Simulation summary

r2SCAN+U+rVV10 gives VCs$_2$Cl$_6$ in I4/mmm an effective valence band density of states (300 K) of 1.6e+20 per cm³, a VB1–VB2 splitting in the spin channel of the VBM of 0.37 eV and an energy offset to the valence-band maximum of the other spin channel of 0.40 eV.
r2SCAN predicts that Ta$_2$Ti$_3$B$_6$ in Cmmm has a reflectance at 450 nm of 46 %, a reflectance at 550 nm of 49 %, a reflectance at 633 nm of 52 % and a reflectance at 650 nm of 52 %.